## YMgZnAl in F-43m
DFT (r2SCAN) results
hull distance: 108 meV/atom
cohesion energy: 3.01 eV per atom
DOS at the Fermi level: 0.23 per eV per atom
unrenormalized Sommerfeld coefficient γ0: 2.16 mJ/(mol K²)
mass density: 4.19 g/cm3

## Y2Ni3RhAs4 in P-4m2
DFT (r2SCAN) results
hull distance: 72 meV/atom
cohesion energy: 4.78 eV per atom
DOS at the Fermi level: 0.41 per eV per atom
unrenormalized Sommerfeld coefficient γ0: 9.8 mJ/(mol K²)
mass density: 7.69 g/cm3